Compound & Functional & Remark & Static dielectric constant ε_0 \\
\hline
amorphous Hf67Sr24Zr9 oxide & r²SCAN & a learned potential made the glass & 16.459 \\
non-crystalline Ga28Ge8Si20Se44 & r²SCAN & a learned potential made the glass & 12.9 \\